We ran r2SCAN meta-GGA on orthorhombic Pd8Zn2Si (#71) and found that its (ρλ)_max (worst transport axis) is 18.9 ×10⁻¹⁶ Ω m². When anti-Ruddlesden-Popper Na4OI2 is calculated with r2SCAN meta-GGA, the vibrational free energy at 50 K is 28 meV per atom, the vibrational free energy at 100 K is 23 meV per atom, the vibrational free energy at 200 K is 0.0 meV per atom, the vibrational free energy at 298 K is -34 meV per atom, the vibrational free energy at 600 K is -182 meV per atom and the vibrational free energy at 1000 K is -436 meV per atom.